Crystal; Symmetry; Method; Result
Ir₂Fe₇; P3̄m1; DFT (r2SCAN); "unit-cell volume (9 atoms) 113.5 Å³; volume per atom 12.61 Å³"
Cu₂PbO₂; C2/c; revPBE; "unit-cell volume 329.0 Å³; number of formula units Z 4; volume per atom 16.45 Å³"